Crystal	Symmetry	Method	Result
CuBO$_3$	Pmma	r2SCAN+U+rVV10	unit cell volume 89.40 Å³; number of atoms in the cell 10
InGaB2N4	P-42m	PBE	unit cell volume 75.24 Å³; number of formula units Z 1
Li$_2$Zn	Cmcm	PBEsol	unit cell volume (Z = 4) 181.2 Å³
CsNa$_2$Bi	Fm$\bar{3}$m	HSE06	unit cell volume (Z = 4) 547.8 Å³
TiAl$_2$	Cmmm	HSE06	unit cell volume (Z = 4) 188.1 Å³
NiIn2Sb3	P3	r2SCAN+rVV10	unit cell volume (72 atoms) 2043 Å³; volume per atom 28.38 Å³
BaIrRhB$_2$	I$\bar{4}$m2	r2SCAN	unit cell volume (Z = 2) 176.3 Å³; volume per atom 17.63 Å³
Cd3Hg2Te5	R3m	MACE-MPA-0 (machine-learned potential)	unit cell volume (hexagonal axes) 1107 Å³; number of formula units Z 3
chalcopyrite LiInTe$_2$	-	rev-vdW-DF2	unit cell volume 535.5 Å³; number of atoms in the cell 16
RbAgCdSe$_2$	I$\bar{4}$m2	r2SCAN	unit cell volume 277.1 Å³; number of atoms in the cell 10; volume per atom 27.71 Å³
HfPtZn$_2$	F$\bar{4}$3m	MACE-MPA-0 (machine-learned potential)	unit cell volume 260.8 Å³; number of formula units Z 4
HAlO2	Pmn21	PET-OMat-S (machine-learned potential)	unit cell volume 58.32 Å³; number of formula units Z 2
vacancy-ordered double perovskite Cs$_2$SnBr$_6$	-	PBEsol	unit cell volume (36 atoms) 1264 Å³
ScZrIr$_2$	Cmmm	r2SCAN	unit cell volume (Z = 2) 137.8 Å³; volume per atom 17.23 Å³
Y2Zr4Ga3C3	C2/c	r2SCAN	unit cell volume 854.4 Å³; number of atoms in the cell 48; volume per atom 17.80 Å³
CoIrAl$_2$	Fm$\bar{3}$m	r2SCAN	unit cell volume 201.3 Å³; number of formula units Z 4; volume per atom 12.58 Å³
Ir$_2$Co$_5$Ni$_3$	P3m1	PET-OMat-S (machine-learned potential)	unit cell volume (10 atoms) 118.7 Å³; volume per atom 11.87 Å³
InGaAl3Sb5	Cm	r2SCAN	unit cell volume (20 atoms) 608.9 Å³; volume per atom 30.44 Å³
Zn3ScS4	Cmmm	HSE06	unit cell volume (Z = 2) 274.0 Å³
B2 ZrRu	Pm-3m	PBE	unit cell volume 34.95 Å³; number of formula units Z 1
Cd$_4$SeTe$_3$	P3m1	bond-order (force field)	unit cell volume 258.6 Å³; number of atoms in the cell 8; volume per atom 32.33 Å³
Zr$_4$GaC	P4/mcc	PBEsol	unit cell volume 206.3 Å³; number of atoms in the cell 12; volume per atom 17.20 Å³
Pt2Si	I4/mmm	LDA	unit cell volume 90.06 Å³; number of formula units Z 2
MgTa$_2$H$_4$	C2/m	r2SCAN	unit cell volume (14 atoms) 129.9 Å³